Computed values

When Cr3Pt in Pm-3n is calculated with DFT (r2SCAN), the real part of the dielectric function at 633 nm is 3.8 and the imaginary relative permittivity (2nk) at 633 nm is 23. We ran DFT (r2SCAN) on SV in Pnma (-0.8% uniaxial deformation along [100]) and found that its near-Fermi-level density of states (DOS, window half-width ≈ 0.2 eV) is 0.868 states/eV per atom. When Pb2MnSbO8 in C2/m is calculated with DFT (r2SCAN), the Sb 5s orbital occupancy per atom is 0.7, the barycentre of the filled part of the Sb 5s band referenced to the Fermi energy is -9.26 eV, the Sb 5p orbital occupancy per atom is 1.0, the barycentre of the filled part of the Sb 5p band referenced to the Fermi energy is -5.73 eV, the O 2p orbital occupancy per atom is 5.0 and the barycentre of the filled part of the O 2p band referenced to the Fermi energy is -3.64 eV. We ran r²SCAN+rVV10 on As3GaIn2 in I-4m2 and found that its B0 is 64 GPa. We ran DFT (r2SCAN) on Cr3CoIr12 in P4/mmm and found that its V/N is 13.7 Å^3/atom. We ran r²SCAN+rVV10 on As2S6Sn3 in P-3 and found that its shear modulus μ is 12.4 GPa, its Young's modulus E is 33.4 GPa, its Poisson coefficient is 0.35, its density ρ is 4.23 g/cm³, its K is 37.1 GPa and its elastic anisotropy (universal index) is 3.9. When I2Mo in Cmce is calculated with HSEsol, the calculated min. direct gap is 2.65 eV. We ran DFT (r2SCAN) on HfTi2N4 in R-3m and found that its V/N is 13.7 Å^3/atom.